Calculations on FeMnV<sub>2</sub> [Fm-3m] with r2SCAN yield a volume of the unit cell of 211.8 Å³ and a number of atoms in the cell of 16. Calculations on MoPd7 [I4/mmm] with r2SCAN yield a cell volume V of 238.3 Å³, a number of atoms in the cell of 16 and a volume per atom of 14.89 Å³. Calculations on Mg<sub>2</sub>Ca<sub>2</sub>Li<sub>2</sub>O<sub>5</sub> [P-3m1] with rigid-ion Morse (force field) yield a cell volume V (Z = 1) of 117.0 Å³. With GFN1-xTB (tight binding), we obtain for BP [Fmm2] a unit cell volume of 128.4 Å³, a number of atoms in the cell of 8 and a volume per atom of 16.05 Å³.